DFT results

crystal & symmetry & case & functional & result \\
\hline
RuSnSr2O6 & C2/m & - & optB88-vdW & density of states within about 0.2 eV of the Fermi level 0.489 states/eV per atom; spin polarisation near the Fermi level -99.46 %; largest spin moment on one atom 1.329 μB \\
potassium silicide & P3m1 & - & r²SCAN+D3(BJ) & density of states within about 0.2 eV of the Fermi level 0.303 states/eV per atom; mean Fermi velocity 3.260 10⁵ m/s \\
Au3Sc2Y & P4/mmm & - & DFT-PBEsol & density of states within about 0.2 eV of the Fermi level 0.730 states/eV per atom \\
(001)-oriented MoW5V6 surface & Immm & 12.9 Å film & BEEF-vdW & density of states within about 0.2 eV of the Fermi level 0.921 states/eV per atom \\